Computed values

SevenNet-l3i5 (machine-learned potential) predicts that TiMoGe2Si2 [Amm2] has a conventional cell volume (Z = 2) of 178.2 Å³ and a volume per atom of 14.85 Å³.
r2SCANh predicts that TiSrF<sub>5</sub> [C2/c] has a unit cell volume of 460.5 Å³, a number of atoms in the cell of 28 and a volume per atom of 16.45 Å³.
r2SCAN predicts that Pd<sub>4</sub>Ni<sub>3</sub>Co [R3m] has a volume of the conventional unit cell (hexagonal axes, Z = 3) of 314.4 Å³ and a volume per atom of 13.10 Å³.
r2SCAN gives K<sub>2</sub>CsAs<sub>7</sub>P<sub>4</sub> [P1] a cell volume V of 446.5 Å³ and a number of atoms in the cell of 14.
HSE06 gives PbCdSr<sub>4</sub>P<sub>2</sub>As<sub>2</sub> [Pm] a conventional cell volume (10 atoms) of 306.2 Å³.
LDA gives AlGa<sub>2</sub>In<sub>2</sub>N<sub>5</sub> [R3m] a volume of the unit cell (hexagonal axes, 30 atoms) of 306.1 Å³.
PBEsol gives SnMn<sub>7</sub> [I4/mmm] (remark: not the ground state; doubtful) a unit cell volume (Z = 2) of 191.1 Å³.
SevenNet-l3i5 (machine-learned potential) predicts that CrSbF<sub>6</sub> [R-3] has a volume of the unit cell (hexagonal axes) of 380.4 Å³ and a number of atoms in the cell of 24.
MEAM (force field) predicts that Pd<sub>2</sub>Co [I4/mmm] has a cell volume of 80.97 Å³ and a number of formula units Z of 2.
r2SCAN predicts that NbMo<sub>2</sub>WC<sub>4</sub> [Imm2] has a volume of the unit cell (Z = 4) of 341.9 Å³ and a volume per atom of 10.68 Å³.
PBE predicts that Rh<sub>2</sub>Te [I4/mmm] has a volume of the conventional unit cell (Z = 2) of 111.1 Å³ and a volume per atom of 18.52 Å³.
r2SCAN gives AlLiCs<sub>2</sub>Cl<sub>6</sub> [P-3m1] a unit-cell volume (Z = 1) of 273.1 Å³.
r2SCAN predicts that Ga<sub>5</sub>BAs<sub>6</sub> [Pmm2] has a unit cell volume of 252.9 Å³ and a number of formula units Z of 1.
MACE-MPA-0 (machine-learned potential) gives PdSr<sub>2</sub>O<sub>3</sub> [Immm] a unit-cell volume (12 atoms) of 187.5 Å³ and a volume per atom of 15.63 Å³.
r2SCAN+rVV10+SOC predicts that Zn<sub>5</sub>Pb<sub>3</sub>S<sub>6</sub>Te<sub>2</sub> [P3m1] has a unit cell volume of 420.9 Å³ and a number of formula units Z of 1.
PBEsol predicts that Sn<sub>2</sub>Hf<sub>3</sub> [P4/mbm] has a volume of the unit cell of 215.0 Å³ and a number of atoms in the cell of 10.
r2SCAN predicts that W<sub>5</sub>Ti<sub>4</sub> [I4/mmm] has a conventional cell volume of 290.3 Å³ and a number of formula units Z of 2.
r2SCAN0+SOC gives SbRhF6 [R-3] a unit-cell volume (hexagonal axes, 24 atoms) of 357.9 Å³.
PET-OMAD-S+D3(BJ) (machine-learned potential) predicts that GeCl<sub>3</sub> [R-3] has a conventional cell volume (hexagonal axes) of 679.6 Å³, a number of atoms in the cell of 24 and a volume per atom of 28.32 Å³.
r2SCAN predicts that AlCoSc<sub>2</sub>Ge [C2/m] has a cell volume (Z = 4) of 345.6 Å³.
r2SCAN predicts that PaTh<sub>3</sub>Ce<sub>2</sub>P<sub>6</sub> [C2/m] has a cell volume (24 atoms) of 596.4 Å³ and a volume per atom of 24.85 Å³.
r2SCAN gives MoIrRh3Ni3 [P-4m2] a cell volume V (Z = 1) of 102.7 Å³.
PBE gives infinite-layer FeCaO<sub>2</sub> [P4/mmm] a cell volume V (4 atoms) of 47.87 Å³.
PBEsol gives Ga<sub>3</sub>PtPd<sub>4</sub>Ce<sub>2</sub> [P-4m2] a unit-cell volume (10 atoms) of 182.4 Å³.
MACE-MPA-0 (machine-learned potential) predicts that GaAlScLaO<sub>6</sub> [R3] has a unit cell volume (hexagonal axes, 30 atoms) of 334.6 Å³.
r2SCAN predicts that Sn<sub>2</sub>InRb [P2<sub>1</sub>2<sub>1</sub>2<sub>1</sub>] has a conventional cell volume of 535.4 Å³, a number of formula units Z of 4 and a volume per atom of 33.46 Å³.
r2SCAN gives PdCa<sub>3</sub>Sr [Aem2] a cell volume (Z = 4) of 731.0 Å³.
r2SCAN+rVV10 gives RbNi4O8 [C2/m] a unit-cell volume of 364.3 Å³, a number of atoms in the cell of 26 and a volume per atom of 14.01 Å³.
PET-MAD-S 1.6 (machine-learned potential) predicts that Ti<sub>5</sub>Si<sub>2</sub>N<sub>3</sub> [Immm] has a unit cell volume (Z = 2) of 241.7 Å³.
PET-OMat-S (machine-learned potential) gives Al<sub>2</sub>Cu<sub>3</sub>Te<sub>6</sub> [R3] a unit-cell volume (hexagonal axes) of 938.6 Å³ and a number of atoms in the cell of 33.
vdW-DF2 gives SnPbSeTe [C2/m] a volume of the unit cell (16 atoms) of 560.0 Å³.
r2SCAN gives ErCoGe [P4/nmm] a unit cell volume (6 atoms) of 107.9 Å³.